Simulation summary

In2Ga3AlP6 (indium gallium aluminum phosphide) (space group #8) | DFT (PBE) | unit cell volume 545.4 Å³ | number of atoms in the cell 24 | volume per atom 22.73 Å³
Mo-Cu compound MoCu (space group #129) | EAM (force field) (remark: doubtful: it relaxed to a cell whose proportions differ from the given one's by over 8%) | unit cell volume 58.11 Å³ | number of atoms in the cell 4
Bi2Te2S (space group #160) | PBE+D3(BJ) | unit cell volume (hexagonal axes) 458.0 Å³ | number of atoms in the cell 15
Pb3W2N6 (lead tungsten nitride) (space group #139) | SevenNet-l3i5 (machine-learned potential) | unit cell volume (Z = 2) 346.7 Å³
bcc V | DFT (PBE) | unit cell volume 27.03 Å³ | number of atoms in the cell 2
La2AlRuO6 (lanthanum aluminum ruthenium oxide) (space group #123) | DFT-LDA | unit cell volume (Z = 1) 111.6 Å³
ZrTa2Si2C2 (space group #166) | r2SCAN meta-GGA | unit cell volume (hexagonal axes, 21 atoms) 289.8 Å³
chalcopyrite ZnGeSb2 | r2SCAN meta-GGA | unit cell volume (Z = 4) 455.4 Å³
Zr-Cu-Sn compound ZrCuSn (space group #187) | rev-vdW-DF2 | unit cell volume (6 atoms) 112.7 Å³ | volume per atom 18.79 Å³
V-Co compound V8Co (space group #12) | r2SCAN meta-GGA | unit cell volume (18 atoms) 230.4 Å³
Ti-V-Al compound TiVAl (space group #107) | MACE-MPA-0 (machine-learned potential) | unit cell volume (6 atoms) 93.89 Å³
FePb2Sb (space group P-1) | r2SCAN+rVV10 | unit cell volume (Z = 20) 2226 Å³ | volume per atom 27.83 Å³